DFT results

Ba8Pt3S (R-3m) by r²SCAN+rVV10 → volume per atom 45.2 Å^3/atom
F6LiRb2Y (Fm-3m) by SevenNet-l3i5 (machine-learned potential) → volume per atom 16.5 Å^3/atom
Ag2Ge2ScY (P3m1) by HSE06 hybrid DFT → volume per atom 20.0 Å^3/atom
PbSSeZn (P3m1) by DFT (PBEsol) → volume per atom 24.7 Å^3/atom